Simulation summary

| compound | symmetry | method | result |
|---|---|---|---|
| cubic ScFe<sub>4</sub>Ru | F-43m | r²SCAN | partial DOS of Sc 3d states at E<sub>F</sub> per eV and Sc atom 0.17; partial DOS of Fe 3d states at E<sub>F</sub> per eV and Fe atom 0.095; partial DOS of Ru 4d states at E<sub>F</sub> per eV and Ru atom 0.29 |
| tetragonal Ce<sub>4</sub>SnSe<sub>3</sub> | I4/mmm | r2SCAN+rVV10 | partial DOS of Ce 5d states at E<sub>F</sub> per eV and Ce atom 0.56; partial DOS of Ce 4f states at E<sub>F</sub> per eV and Ce atom 0.47; partial DOS of Sn 5s states at E<sub>F</sub> per eV and Sn atom 0.003; partial DOS of Sn 5p states at E<sub>F</sub> per eV and Sn atom 0.16; partial DOS of Se 4p states at E<sub>F</sub> per eV and Se atom 0.034 |
| orthorhombic PbPdO<sub>2</sub> (lead palladium oxide) | Imma | r²SCAN | partial DOS of Pb 6s states at E<sub>F</sub> per eV and Pb atom 0.002; partial DOS of Pb 6p states at E<sub>F</sub> per eV and Pb atom 0.007; partial DOS of Pd 4d states at E<sub>F</sub> per eV and Pd atom 0.029; partial DOS of O 2p states at E<sub>F</sub> per eV and O atom 0.006 |
| cubic Ca<sub>4</sub>MgPt | F-43m | r²SCAN | partial DOS of Ca 3d states at E<sub>F</sub> per eV and Ca atom 0.55; partial DOS of Pt 5d states at E<sub>F</sub> per eV and Pt atom 0.093 |
| triclinic Pt<sub>7</sub>Cu<sub>4</sub> | P1 | r²SCAN | partial DOS of Pt 5d states at E<sub>F</sub> per eV and Pt atom 1.27; partial DOS of Cu 3d states at E<sub>F</sub> per eV and Cu atom 0.33 |
| orthorhombic BaCa<sub>2</sub>Ga<sub>2</sub>Ge<sub>2</sub> | Immm | r²SCAN | partial DOS of Ba 5d states at E<sub>F</sub> per eV and Ba atom 0.47; partial DOS of Ca 3d states at E<sub>F</sub> per eV and Ca atom 0.23; partial DOS of Ga 4s states at E<sub>F</sub> per eV and Ga atom 0.025; partial DOS of Ga 4p states at E<sub>F</sub> per eV and Ga atom 0.21; partial DOS of Ge 4s states at E<sub>F</sub> per eV and Ge atom 0.001; partial DOS of Ge 4p states at E<sub>F</sub> per eV and Ge atom 0.17 |
| Ce3PbSn6 | Cmmm | r²SCAN | partial DOS of Ce 5d states at E<sub>F</sub> per eV and Ce atom 0.31; partial DOS of Ce 4f states at E<sub>F</sub> per eV and Ce atom 1.06; partial DOS of Pb 6s states at E<sub>F</sub> per eV and Pb atom 0.032; partial DOS of Pb 6p states at E<sub>F</sub> per eV and Pb atom 0.27; partial DOS of Sn 5s states at E<sub>F</sub> per eV and Sn atom 0.043; partial DOS of Sn 5p states at E<sub>F</sub> per eV and Sn atom 0.27 |
| orthorhombic Y<sub>2</sub>Sn<sub>5</sub> | Pmmn | r²SCAN | partial DOS of Y 4d states at E<sub>F</sub> per eV and Y atom 0.49; partial DOS of Sn 5s states at E<sub>F</sub> per eV and Sn atom 0.035; partial DOS of Sn 5p states at E<sub>F</sub> per eV and Sn atom 0.28 |
| orthorhombic MnFe<sub>5</sub>Pt<sub>6</sub> | Cmmm | r²SCAN | partial DOS of Mn 3d states at E<sub>F</sub> per eV and Mn atom 0.20; partial DOS of Fe 3d states at E<sub>F</sub> per eV and Fe atom 0.65; partial DOS of Pt 5d states at E<sub>F</sub> per eV and Pt atom 0.25 |
| MgCoAl5 | P4/mmm | r²SCAN | partial DOS of Co 3d states at E<sub>F</sub> per eV and Co atom 0.65; partial DOS of Al 3p states at E<sub>F</sub> per eV and Al atom 0.24 |
| monoclinic ordered Ga<sub>0.5</sub>Al<sub>0.5</sub> | C2/m | r²SCAN | partial DOS of Ga 4s states at E<sub>F</sub> per eV and Ga atom 0.13; partial DOS of Ga 4p states at E<sub>F</sub> per eV and Ga atom 0.23; partial DOS of Al 3p states at E<sub>F</sub> per eV and Al atom 0.23 |
| monoclinic Li<sub>6</sub>Ag<sub>5</sub>Zn | C2/m | r²SCAN | partial DOS of Ag 4d states at E<sub>F</sub> per eV and Ag atom 0.028; partial DOS of Zn 3d states at E<sub>F</sub> per eV and Zn atom 0.004 |
| PtCuAg | I4mm | r²SCAN | partial DOS of Pt 5d states at E<sub>F</sub> per eV and Pt atom 0.43; partial DOS of Cu 3d states at E<sub>F</sub> per eV and Cu atom 0.15; partial DOS of Ag 4d states at E<sub>F</sub> per eV and Ag atom 0.058 |
| monoclinic Ba<sub>3</sub>PdZn<sub>3</sub> | C2/m | r²SCAN | partial DOS of Ba 5d states at E<sub>F</sub> per eV and Ba atom 0.90; partial DOS of Pd 4d states at E<sub>F</sub> per eV and Pd atom 0.11; partial DOS of Zn 3d states at E<sub>F</sub> per eV and Zn atom 0.005 |
| TiNb11 | Cmmm | r²SCAN | partial DOS of Ti 3d states at E<sub>F</sub> per eV and Ti atom 1.96; partial DOS of Nb 4d states at E<sub>F</sub> per eV and Nb atom 1.23 |
| tetragonal ScPdCu | I4mm | r²SCAN | partial DOS of Sc 3d states at E<sub>F</sub> per eV and Sc atom 0.92; partial DOS of Pd 4d states at E<sub>F</sub> per eV and Pd atom 0.15; partial DOS of Cu 3d states at E<sub>F</sub> per eV and Cu atom 0.051 |
| monoclinic W<sub>2</sub>Mo | C2/m | r²SCAN | partial DOS of W 5d states at E<sub>F</sub> per eV and W atom 0.33; partial DOS of Mo 4d states at E<sub>F</sub> per eV and Mo atom 0.40 |
| orthorhombic Fr<sub>2</sub>Cu<sub>2</sub>Cl<sub>5</sub> | Imma | r2SCAN+rVV10 | partial DOS of Cu 3d states at E<sub>F</sub> per eV and Cu atom 0.68; partial DOS of Cl 3p states at E<sub>F</sub> per eV and Cl atom 0.17 |
| monoclinic Ca<sub>3</sub>Y<sub>4</sub>Se<sub>8</sub> | C2/m | r2SCAN+rVV10 | partial DOS of Ca 3d states at E<sub>F</sub> per eV and Ca atom 0.18; partial DOS of Y 4d states at E<sub>F</sub> per eV and Y atom 0.64; partial DOS of Se 4p states at E<sub>F</sub> per eV and Se atom 0.041 |
| orthorhombic Ta<sub>6</sub>Nb<sub>5</sub>Sb | Immm | r²SCAN | partial DOS of Ta 5d states at E<sub>F</sub> per eV and Ta atom 1.04; partial DOS of Nb 4d states at E<sub>F</sub> per eV and Nb atom 0.98; partial DOS of Sb 5s states at E<sub>F</sub> per eV and Sb atom 0.048; partial DOS of Sb 5p states at E<sub>F</sub> per eV and Sb atom 0.20 |
| monoclinic In<sub>2</sub>CrF<sub>4</sub> | P2/m | r2SCAN+U+rVV10 | partial DOS of In 5s states at E<sub>F</sub> per eV and In atom 0.086; partial DOS of In 5p states at E<sub>F</sub> per eV and In atom 0.19; partial DOS of Cr 3d states at E<sub>F</sub> per eV and Cr atom 0.16; partial DOS of F 2p states at E<sub>F</sub> per eV and F atom 0.027 |
| Zr4Cu2In5 | P2/m | r²SCAN | partial DOS of Zr 4d states at E<sub>F</sub> per eV and Zr atom 1.25; partial DOS of Cu 3d states at E<sub>F</sub> per eV and Cu atom 0.23; partial DOS of In 5s states at E<sub>F</sub> per eV and In atom 0.029; partial DOS of In 5p states at E<sub>F</sub> per eV and In atom 0.28 |
| orthorhombic Ba<sub>2</sub>Sr<sub>2</sub>Fe<sub>4</sub>O<sub>11</sub> | Cmmm | r2SCAN+U | partial DOS of Ba 5d states at E<sub>F</sub> per eV and Ba atom 0.002; partial DOS of Sr 4d states at E<sub>F</sub> per eV and Sr atom 0.004; partial DOS of Fe 3d states at E<sub>F</sub> per eV and Fe atom 0.11; partial DOS of O 2p states at E<sub>F</sub> per eV and O atom 0.11 |
| cubic LiRhCd<sub>2</sub> | Fm-3m | r²SCAN | partial DOS of Rh 4d states at E<sub>F</sub> per eV and Rh atom 0.50; partial DOS of Cd 4d states at E<sub>F</sub> per eV and Cd atom 0.010 |
| monoclinic Sm<sub>4</sub>Mg<sub>3</sub>Co<sub>2</sub> | P2/m | r²SCAN | partial DOS of Sm 5d states at E<sub>F</sub> per eV and Sm atom 1.00; partial DOS of Co 3d states at E<sub>F</sub> per eV and Co atom 0.46 |
| tetragonal La<sub>2</sub>CuBi<sub>4</sub> | P-4m2 | r2SCAN+rVV10 | partial DOS of La 5d states at E<sub>F</sub> per eV and La atom 0.31; partial DOS of La 4f states at E<sub>F</sub> per eV and La atom 0.10; partial DOS of Cu 3d states at E<sub>F</sub> per eV and Cu atom 0.13; partial DOS of Bi 6s states at E<sub>F</sub> per eV and Bi atom 0.022; partial DOS of Bi 6p states at E<sub>F</sub> per eV and Bi atom 0.46 |
| hexagonal Ti<sub>2</sub>NbB<sub>6</sub> | P6/mmm | r²SCAN | partial DOS of Ti 3d states at E<sub>F</sub> per eV and Ti atom 0.57; partial DOS of Nb 4d states at E<sub>F</sub> per eV and Nb atom 0.49; partial DOS of B 2p states at E<sub>F</sub> per eV and B atom 0.057 |
| monoclinic Nb<sub>2</sub>VS<sub>6</sub> | C2/m | r2SCAN+rVV10 | partial DOS of Nb 4d states at E<sub>F</sub> per eV and Nb atom 0.43; partial DOS of V 3d states at E<sub>F</sub> per eV and V atom 1.63; partial DOS of S 3p states at E<sub>F</sub> per eV and S atom 0.13 |
| NiAuSn | Pnma | r²SCAN | partial DOS of Ni 3d states at E<sub>F</sub> per eV and Ni atom 0.57; partial DOS of Au 5d states at E<sub>F</sub> per eV and Au atom 0.098; partial DOS of Sn 5s states at E<sub>F</sub> per eV and Sn atom 0.075; partial DOS of Sn 5p states at E<sub>F</sub> per eV and Sn atom 0.38 |
| tetragonal La<sub>2</sub>Ir<sub>4</sub>InGa<sub>3</sub> | P-4m2 | r²SCAN | partial DOS of Ga 4p states at E<sub>F</sub> per eV and Ga atom 0.26 |
| tetragonal LaCu<sub>4</sub>Zn<sub>2</sub> | I4/mmm | r²SCAN | partial DOS of La 5d states at E<sub>F</sub> per eV and La atom 0.93; partial DOS of La 4f states at E<sub>F</sub> per eV and La atom 0.12; partial DOS of Cu 3d states at E<sub>F</sub> per eV and Cu atom 0.078; partial DOS of Zn 3d states at E<sub>F</sub> per eV and Zn atom 0.008 |
| Eu2Co(SO4)2(TeO3)2 | P-1 | r2SCAN+U | partial DOS of O 2p states at E<sub>F</sub> per eV and O atom 0.083 |